Simulation summary

crystal & space group & functional & result \\
\hline
SrLaCdSbO6 & Pc & HSEsol & net moment 0.00 μB/formula unit \\
Rb2TeI4Cl2 & I4/mmm & r2SCAN & total magnetic moment per formula unit 0.00 μB \\